Computed values

| Formula | Symmetry | Theory | Conventional cell volume [Å³] | Number of atoms in the cell | Volume per atom [Å³] |
|---|---|---|---|---|---|
| Sn4SSe3 | P4/mmm | DFT (PBE) | 215.4 | 8 | 26.92 |